Task: estimate the DFT-PBEsol result for the potassium cadmium arsenide KCdAs (P4/nmm).
Answer: enthalpy of formation -0.41 eV per atom

Task: estimate the HSE06 with spin–orbit coupling result for n-type carriers in rubidium calcium arsenide RbCaAs (P4/nmm).
Answer: absolute Seebeck coefficient S(T = 300 K) at doping level N = 1e+18 cm⁻³ -311 μV/K, absolute Seebeck coefficient S(T = 300 K) at doping level N = 1e+19 cm⁻³ -134 μV/K and absolute Seebeck coefficient S(T = 300 K) at doping level N = 1e+20 cm⁻³ -35 μV/K

Task: estimate the DFT-HSE06 result for the thallium manganese chloride Tl₅Mn₃Cl₁₂ (P6̄2m).
Answer: maximum absolute site-projected moment within Mn spheres 4.46 Bohr magnetons

Q: What does DFT-PBEsol give for HfRu₂Cu intermetallic (P4/mmm)?
A: The enthalpy of formation is -0.20 eV per atom.

Q: What does HLE17 give for C5N4 (R3c) (at 1 GPa) (remark: doubtful)?
A: The me* is 5.43 m₀.

Task: estimate the DFT-r2SCAN result for the manganese silicide Mn₁₁Si₅ (Pm3̄m).
Answer: real permittivity ε′ at 633 nm 9.4 and imaginary dielectric function ε2(633 nm) 15

Q: What does r2SCAN shifted to the HSE06 gap give for the barium cerium molybdenum nitride BaCeMoN₄ (P2₁/m)?
A: The refractive index at 589 nm normal to the ab plane is 2.65, the refractive index nb at 589 nm is 3.03 and the refractive index along the a axis at 589 nm is 3.22.

Q: What does r2SCAN with HSE06 band edges give for O vacancy in Ba2InGaO5 (Imma) (site 8g at 0.25 0.01 0.25) (remark: further charges may be stable)?
A: The transition level ε(+2/+1) measured from the VBM is 1.94 eV, the transition level ε(+2/+1) measured down from the CBM is 0.96 eV, the transition level ε(+1/0) measured from the VBM is 2.20 eV and the transition level ε(+1/0) measured down from the CBM is 0.71 eV.

Task: estimate the DFT-r2SCAN result for the lithium interstitial (Liᵢ) in melt-quenched amorphous Si₄₀N₄₀O₂₀ (at.%) (averaged over sites) (remark: the same calculation in HSE06 failed its lab check in oxides; a learned potential made the glass).
Answer: transition level ε(+1/0) measured from the VBM 2.86 eV

Q: What does DFT-HSE06 give for the monoclinic GaAlO₃(001) surface (top layer O, then Al, from the bulk band edges)?
A: The surface electron affinity (EA) is 4.15 eV.

Task: estimate the r2SCAN+U result for the silver zinc cobalt fluoride AgZnCoF₆ (Cc).
Answer: hull distance 34 meV/atom and density 4.78 g/cm3

Task: estimate the r2SCAN+U result for brownmillerite Sr₂MnAlO₅.
Answer: hull distance 3 meV/atom and density 4.75 g/cm3

Task: estimate the DFT-r2SCAN result for Pd₅CuAl₂ intermetallic (Pbam) (remark: metallic, and in good metals electrons carry most of the heat).
Answer: B/G 2.93, longitudinal wave speed cL 5.20 km/s, transverse sound velocity 2.52 km/s, average acoustic velocity 2.83 km/s, θD 349 K and glass limit of κ_lat 0.98 W m-1 K-1

Task: estimate the DFT-HSE06 result for Ba4SbTe2I (I4/mmm).
Answer: calculated VBM–CBM gap 1.21 eV

Q: What does DFT-r2SCAN give for the yttrium iron ruthenium boride YFeRuB₂ (I4̄m2)?
A: The normalized volume derivative of the magnetic moment, (V/M)(dM/dV) is -0.35 and the bulk modulus under hydrostatic loading is 101 GPa.

Task: estimate the r2SCAN+rVV10 result for NaInTe (Cmcm).
Answer: enthalpy of formation -0.71 eV per atom

Q: What does r2SCAN+rVV10 give for KNbI₃Cl₃ (R3m)?
A: The minimum Nb–Cl interatomic distance is 2.37 Å, the minimum Nb–I interatomic distance is 2.75 Å and the minimum K–Cl interatomic distance is 3.43 Å.

Q: What does DFT-HSE06 give for the potassium sodium lithium phosphide K₃NaLi₂P₁₈ (P1)?
A: The calculated min. direct gap is 2.52 eV, the density is 1.90 g/cm3 and the formation energy ΔEcp relative to the most competing phases is 29 meV/atom.

Q: What does r2SCAN+rVV10 give for the radium strontium chloride RaSr₃Cl₈ (I4/mmm)?
A: The hull distance is 25 meV/atom, the cohesive energy per atom is 4.42 eV per atom, the density is 3.60 g/cm3 and the DFT+SOC formation energy is -2.916 eV per atom.

Task: estimate the r2SCAN+rVV10 and r2SCAN result for the aluminum telluride Al₂Te₃ (Cc).
Answer: 46 component of the elastic stiffness tensor in Voigt notation -6.9 GPa

Q: What does r2SCAN with HSE06 band edges give for Sr on Sc's site in Sr2ScGaO5 (Ima2) (remark: further charges may be stable)?
A: The number of unpaired electrons (q = 0) is 1 and the number of unpaired electrons (q = -1) is 0.00.

Task: estimate the DFT-r2SCAN result for the barium zirconium nitride BaZrN₂ (P4/nmm) (T = 300 K).
Answer: frequency below which phonons contribute 50% of κL 84 cm⁻¹ and frequency below which phonons contribute 90% of κL 444 cm⁻¹

Task: estimate the DFT-r2SCAN result for the barium chromium selenide BaCr₅Se₈ (C2/m).
Answer: mean atomic volume 21.7 Å³ per atom

Task: estimate the r2SCAN+rVV10 result for Sr5Sn2P6 (Pbam).
Answer: gravimetric heat capacity at constant volume (298 K) 0.352 kJ/(kg K)